Computed values

r²SCAN+rVV10 predicts that C₈H₄O₄Sn (#5) has a 44 component of the elastic stiffness tensor in Voigt notation of 10.4 GPa, a 55 component of the elastic stiffness tensor in Voigt notation of 8.4 GPa, a 66 component of the elastic stiffness tensor in Voigt notation of 8.3 GPa, a 15 component of the elastic stiffness tensor in Voigt notation of 4.1 GPa, a 25 component of the elastic stiffness tensor in Voigt notation of -0.6 GPa and a 35 component of the elastic stiffness tensor in Voigt notation of -0.2 GPa.
r²SCAN+rVV10 shifted to the HSE06 gap gives K₂LiAsS₄ (#70) a refractive index at 589 nm for light polarized along a of 2.03, a n_b(589 nm) of 2.07 and a refractive index at 589 nm for light polarized along c of 2.02.
WC gives KGaSe₂ (#15) (ε_biax = +2.4% in the (001) plane) a calculated smallest valence-to-conduction band gap at the same k-point of 2.370 eV.
r²SCAN+rVV10 gives Gd₃UO₄Br₄ (#38) an E_f of -3.09 eV atom⁻¹.
DFT-PBEsol gives Ge₄S₅O₃ (#1) an E_f of -0.75 eV atom⁻¹.
DFT-PBEsol predicts that Ni2Cu (P-3m1) (-0.75% biaxial strain in the (0001) plane) has a length of lattice vector a of 2.447 Å, a lattice parameter c of 6.102 Å, a density ρ of 9.497 g/cm^3, an avg. NN distance r_NN of 2.442 Å, a d_min(Ni–first shell) of 2.440 Å and a distance from Ni to its farthest first-shell neighbor of 2.495 Å.
r²SCAN+rVV10 predicts that PdTeSe (#156) has a V/N of 22.0 Å3/atom.
r²SCAN+U predicts that the V 2p3/2 core level of SrV₄O₉ (#85) has a core-electron binding energy (CEBE) measured from the VB top of 516.87 eV.